Calculated properties

[HSE06] NiSe2 (nickel diselenide) in C2/m: calculated electronic band gap = 0.00 eV
[r2SCAN+U] CaNi(SeO4)2 in R-3: calculated electronic band gap = 3.81 eV
[HSE06] Sr3Zn2P4 in C2/m: calculated electronic band gap = 0.22 eV
[HSE06] C18H15Cl3O2 in P-1: calculated electronic band gap = 3.17 eV